{"compound": "MnNi₂", "space_group": "Cmmm, orthorhombic", "method": "r²SCAN", "unit-cell volume [Å³]": 138.0, "number of atoms in the cell": 12}
{"compound": "niobium phosphide (NbP)", "space_group": "I4₁md, tetragonal", "method": "r²SCAN", "unit-cell volume [Å³]": 127.8, "number of formula units Z": 4}
{"compound": "Cs₂Hg₂SnTe₄", "space_group": "C2/m, monoclinic", "method": "SevenNet-0 (machine-learned potential)", "unit-cell volume [Å³]": 715.0, "number of formula units Z": 2, "volume per atom [Å³]": 39.72}
{"compound": "AuNa₃Te₂", "space_group": "R-3c, rhombohedral", "method": "r²SCAN", "unit-cell volume (hexagonal axes, Z = 6) [Å³]": 1123, "volume per atom [Å³]": 31.20}
{"compound": "tungsten digermanide (WGe₂)", "space_group": "P6₂22, hexagonal", "method": "HSE06", "unit-cell volume (9 atoms) [Å³]": 134.4}
{"compound": "Ca₂FeN₂", "space_group": "C2/m, monoclinic", "method": "r²SCAN", "remark": "not the ground state", "unit-cell volume (20 atoms) [Å³]": 304.0}
{"compound": "Hg₂Mn₂STe₃", "space_group": "R3m, rhombohedral", "method": "PBEsol", "unit-cell volume (hexagonal axes) [Å³]": 717.4, "number of formula units Z": 3}
{"compound": "Ag₃AlGaSr", "space_group": "P6₃/mmc, hexagonal", "method": "HSE06", "unit-cell volume [Å³]": 253.4, "number of formula units Z": 2}
{"compound": "mercury tungstate (HgWO₄)", "space_group": "I4₁/a, tetragonal", "method": "r²SCAN", "unit-cell volume [Å³]": 316.2, "number of formula units Z": 4}
{"compound": "AuK₃O₂TeTl₂", "space_group": "P-4m2, tetragonal", "method": "PBEsol", "unit-cell volume [Å³]": 255.4, "number of atoms in the cell": 9}
{"compound": "CdI₄Na₂", "space_group": "I-42m, tetragonal", "method": "BEEF-vdW", "remark": "doubtful: it relaxed to a cell whose proportions differ from the given one's by over 8%", "unit-cell volume (14 atoms) [Å³]": 676.7}
{"compound": "Al₂C₂MoNb₃", "space_group": "P3m1, trigonal", "method": "PET-OMat-S (machine-learned potential)", "unit-cell volume [Å³]": 115.8, "number of atoms in the cell": 8}
{"compound": "HfCoGe2Si2", "space_group": "R3m", "method": "PBE", "unit-cell volume (hexagonal axes, 18 atoms) [Å³]": 295.3}
{"compound": "N₂TiV", "space_group": "C2/m, monoclinic", "method": "r2SCAN+rVV10", "unit-cell volume (8 atoms) [Å³]": 71.86}
{"compound": "F₅Lu₃SSe", "space_group": "P6₃mc, hexagonal", "method": "r2SCAN+rVV10", "unit-cell volume [Å³]": 283.2, "number of formula units Z": 2}
{"compound": "LaOSbZn", "space_group": "R-3m, rhombohedral", "method": "r²SCAN", "unit-cell volume (hexagonal axes) [Å³]": 530.6, "number of formula units Z": 6}